First-principles data

crystal & space group & system & experiment & functional & remark & result \\
\hline
BN₀.₉₆₉As₀.₀₃₁ & F-43m, no. 216 & random alloy & - & r2SCAN & - & energy of mixing 109.9 meV/atom; interaction parameter Ω 7.374 eV per shared site; crystal density 3.64 g/cm^3; (V − V_Vegard)/V_Vegard 0.5 % \\
Ni1 Pd1 Rh6 & C2/m, no. 12 & - & - & r2SCAN & - & calculated band-gap energy 0.00 eV \\
PtF₄(010) on CrN(100) & - & - & - & r2SCAN+rVV10 & - & shortest nearest-neighbor distance across the interface 1.95 angstrom \\
Ge1 O3 Ti1 & R-3, no. 148 & - & - & r2SCAN+U+rVV10 & - & second-order elastic constant C11 217 GPa; second-order elastic constant C12 64.7 GPa; second-order elastic constant C13 11.6 GPa; second-order elastic constant C33 29.4 GPa; second-order elastic constant C44 7.9 GPa; second-order elastic constant C14 0.6 GPa \\
CaCu2P4 & Fddd & - & - & r2SCAN & - & avg. Bader charge (Ca) 1.49 e; avg. Bader charge (Cu) 0.23 e; avg. Bader charge (P) -0.49 e \\
tetracalcium diphosphate monoxide & P2₁, no. 4 & - & formation enthalpy -4760 kJ/mol & r2SCAN & - & heat of formation -3.15 eV per atom \\
Ba3 S8 Ta2 & P2/m, no. 10 & - & - & r2SCAN + SOC & The undoped crystal's own electrons and holes change the coefficient by 10 μV/K or more up to 10¹⁸ per cm³ at 900 K, and the second set's often at heavier doping and lower temperature too. Those values hang on the gap, and on giving electrons and holes the same relaxation time. r2SCAN usually makes a gap too narrow. HSE06 gives these bands a gap of 1.36 eV & intrinsic thermopower at 600 K -307 uV/K; intrinsic thermopower at 900 K -254 uV/K \\
Ti2Pd3Ag & P4/mmm & - & - & r2SCAN & - & ε″ (interband, 0.5 eV) 87; ε″ (interband, 0.75 eV) 56; ε″ (interband, 1 eV) 34; ε″ (interband, 1.25 eV) 25; ε″ (interband, 1.5 eV) 18; ε″ (interband, 2 eV) 13 \\
cubic zirconium(IV) pyrophosphate & Pa-3, no. 205 & - & - & r2SCAN & - & heat of formation -2.84 eV per atom \\
Bi5 Sn1 Sr8 & I-4, no. 82 & - & - & r2SCAN+rVV10 & - & Sn spin moment magnitude (with SOC) 0.49 μ_B \\
film of AlAs(110) on CuInS₂(110), coincidence cell 3 & - & - & - & r2SCAN+rVV10 & this method missed its lab check & hole barrier from AlAs into CuInS₂ -0.32 eV; electron barrier from CuInS₂ into AlAs 1.00 eV \\
LiBH4 & Pnma & electrons & - & r2SCAN + SOC & - & Seebeck coefficient at 900 K and a carrier concentration of 1e+18 cm⁻³ -831 uV/K; Seebeck coefficient at 900 K and a carrier concentration of 1e+19 cm⁻³ -632 uV/K; Seebeck coefficient at 900 K and a carrier concentration of 1e+20 cm⁻³ -434 uV/K; Seebeck coefficient at 900 K and a carrier concentration of 1e+21 cm⁻³ -240 uV/K \\
ordered Zr₀.₅Ti₀.₅Mn₂ & C2/m, no. 12 & - & - & r2SCAN & - & total magnetic moment per atom 0.00 Bohr magnetons per atom \\
SnSiGe2 & Pmc21 & (010) surface, 7.1 Å film, hydrogen-capped & - & HISS & - & E_vac − E_VBM 4.87 eV \\
Ga1 N1 V3 & Cmcm, no. 63 & neutral gallium vacancy, 30-atom cell, from the pure elements & - & HSE06 & doubtful: it includes the strain energy of another functional's geometry & defect formation enthalpy ΔH_f 2.97 eV \\
calcium ferrate(IV) & P2₁/c, no. 14 & (10-1) surface plane, terminated by 2 O, with O beneath & - & r2SCAN & - & mean in-plane tensile surface stress 1.9 N/m \\